Calculated properties

When Mn$_2$TiO$_4$ (Imma) is calculated with r²SCAN+U, the min(donor d weight at VB edge, acceptor d weight at CB edge) is 52 %.